r2SCAN+rVV10 predicts that C22H24N4O8 (space group P-1) has a conduction-band effective mass at 4° from the a axis of 2.2 m₀ and an effective electron mass at 5° to the b* axis of 6.8 m₀. r2SCAN predicts that AlV2 (space group I4/mcm) (remark: doubtful) has a lowest q = 0 optical phonon frequency ν_opt (minus sign if imaginary) of 101.0 cm-1. r2SCAN predicts that Bi2Ir2Y7 (space group Imm2) has a 4d orbital population per Y atom (occupied states) of 2.0, an EF-referenced center of mass of the occupied Y 4d partial DOS of -1.87 eV, a 5d orbital population per Ir atom (occupied states) of 8.1, an EF-referenced center of mass of the occupied Ir 5d partial DOS of -2.49 eV, a 6s orbital population per Bi atom (occupied states) of 1.6 and an EF-referenced center of mass of the occupied Bi 6s partial DOS of -10.95 eV. PET-OMat-S (machine-learned potential) gives Al3As3InSb (space group P3m1) (biaxially strained by +3% in the (10-10) plane, cell otherwise fixed) a lowest q = 0 optical phonon frequency ν_opt (minus sign if imaginary) of 42.77 cm-1. r2SCAN predicts that O12Rh2Se4Sr (space group P2/m) has a Vzz(Sr) of -2.62 ×10²¹ V/m², an electric field gradient asymmetry η at the strontium nucleus of 0.70, a Sr NQCC (absolute value) of 19.3 MHz and a highest pure quadrupole resonance frequency of strontium of 3.09 MHz. HSE06 predicts that RhSn (space group P6_3/mmc) has a lowest q = 0 optical phonon frequency ν_opt (minus sign if imaginary) of 147.0 cm-1. r2SCAN gives Ca2LaPb3Pt2Rh (space group Amm2) a D(EF) with spin-orbit interaction of 0.57 per eV per atom. N12-SX predicts that a freestanding sheet of HfTe5 (space group Cm) (1L) has a surface electron affinity of 4.0 eV.